Computed values

[r²SCAN+U] YMo16O44 (space group P1): maximum local moment m_max = 1.34 Bohr magnetons, magnetization = 0.01 T